{"formula": "LiErS2", "sg": "R-3m", "xc": "PBEsol", "remark": "doubtful: the run may have ended in a false, metastable or unconverged electronic or spin state; other calculations of this phase find no net moment", "total magnetic moment [μB per formula unit]": 2.99}
{"formula": "CuIn₂AsF₁₄", "sg": "P1̄", "xc": "HSE06+D3", "total spin moment [μB/formula unit]": 0.00}
{"formula": "IrSrBa₂O₆", "sg": "C2/m", "xc": "PBEsol+SOC", "remark": "other calculations of this phase find no net moment", "M_tot per f.u. [μB]": 2.20}
{"formula": "Ir₂BaSi₂", "sg": "I4/mmm", "xc": "PBEsol", "total spin moment per formula unit [μB]": 0.00}
{"formula": "RhBO₃", "sg": "P6₃/m", "xc": "r2SCAN", "total magnetic moment [μB per formula unit]": 0.00}
{"formula": "Co₂Fe₃", "sg": "R3̄m", "xc": "r2SCAN", "magnetic moment [μB per formula unit]": 11.94}
{"formula": "L10 iron platinum", "xc": "r2SCAN+rVV10", "net moment per formula unit [μB]": 3.53}
{"formula": "Be4SeF6", "sg": "F-43m", "xc": "r2SCAN+rVV10", "total magnetic moment [μB per formula unit]": 0.00}
{"formula": "TiAlO₃", "sg": "Pnma", "xc": "r2SCAN+U", "magnetic moment [μB/formula unit]": 0.00}
{"formula": "VLuO₃", "sg": "Pm3̄m", "xc": "HSE06", "remark": "doubtful; another spin order may be lower", "net moment [μB/formula unit]": 2.0}
{"formula": "BaMn₂As₂ (barium manganese arsenide)", "sg": "I4/mmm", "xc": "r2SCAN+rVV10", "total spin moment per formula unit [μB]": 0.00}
{"formula": "Au₃RuCa₂O₆", "sg": "C2/m", "xc": "HSE06", "remark": "another spin order may be lower", "total magnetic moment [μB per formula unit]": 3.00}
{"formula": "L10 NiFe", "xc": "PBE", "total magnetic moment [μB per formula unit]": 3.23}
{"formula": "GaCoFe", "sg": "P6₃/mmc", "xc": "PBE", "magnetic moment per formula unit [μB]": 3.30}
{"formula": "NiCo₆Ge₄", "sg": "P3m1", "xc": "vdW-DF2", "remark": "another spin order may be lower", "magnetic moment per formula unit [μB]": 3.22}
{"formula": "TcMn₂O₆", "sg": "P3̄1m", "xc": "r2SCAN", "magnetic moment [μB per formula unit]": 0.00}
{"formula": "B3 strontium telluride", "xc": "HSE06", "net magnetic moment [μB/formula unit]": 0.00}
{"formula": "MgTa2O6", "sg": "P-31m", "xc": "r2SCAN", "magnetic moment [μB per formula unit]": 0.00}
{"formula": "Al₂AgSc", "sg": "Pnma", "xc": "r2SCAN", "total spin moment per formula unit [μB]": 0.00}
{"formula": "MnBa₂NaH₆", "sg": "Fm3̄m", "xc": "r2SCAN", "remark": "the magnetic order is undecided", "total magnetic moment per formula unit [μB]": 4.0}
{"formula": "HfCrNO", "sg": "R3m", "xc": "LDA", "remark": "another spin order may be lower", "net moment per formula unit [μB]": 1.0}
{"formula": "W₆La₄O₂₃F", "sg": "P1̄", "xc": "HSE06", "magnetic moment [μB/formula unit]": 0.00}
{"formula": "Zr8C4O3", "sg": "C2/m", "xc": "PBEsol", "total spin moment [μB/formula unit]": 0.00}
{"formula": "Ga₂PdCo₂IrMn₂", "sg": "P4̄m2", "xc": "PBEsol", "remark": "another spin order may be lower", "net moment per formula unit [μB]": 9.03}